{"compound": "tetragonal BaTiO3", "space_group": "P4mm", "method": "PBE", "conventional cell volume (5 atoms) [Å³]": 67.19}
{"compound": "BaRuO2S", "space_group": "P4/mmm", "method": "PBEsol", "cell volume V (Z = 1) [Å³]": 78.30}
{"compound": "BaAuGe", "space_group": "P-6m2", "method": "HSE06", "cell volume (3 atoms) [Å³]": 85.35}
{"compound": "Hf3ZrO8", "space_group": "I-42m", "method": "r2SCAN", "cell volume (24 atoms) [Å³]": 267.5, "volume per atom [Å³]": 11.15}
{"compound": "Co3Ga2B2", "space_group": "Cmmm", "method": "PBEsol", "unit-cell volume (Z = 2) [Å³]": 135.2, "volume per atom [Å³]": 9.661}
{"compound": "NiGe", "space_group": "Pm-3m", "method": "PBEsol", "unit cell volume (Z = 1) [Å³]": 25.12}
{"compound": "TaNb", "space_group": "Cmmm", "method": "r2SCAN+rVV10", "unit cell volume (4 atoms) [Å³]": 71.52}
{"compound": "B2 CoGa", "space_group": "Pm-3m", "method": "WC", "cell volume V (2 atoms) [Å³]": 23.35}
{"compound": "CdZn4Se4S", "space_group": "R3m", "method": "HSE06", "unit-cell volume (hexagonal axes, 30 atoms) [Å³]": 709.2}
{"compound": "ZrGeO4", "space_group": "Cmmm", "method": "LDA", "unit-cell volume [Å³]": 132.2, "number of atoms in the cell": 12, "volume per atom [Å³]": 11.02}
{"compound": "TaCo2Sn", "space_group": "Fm-3m", "method": "vdW-DF-C09", "unit cell volume [Å³]": 227.6, "number of formula units Z": 4}
{"compound": "WRu6In5", "space_group": "Cmmm", "method": "r2SCAN", "unit cell volume (Z = 2) [Å³]": 386.4}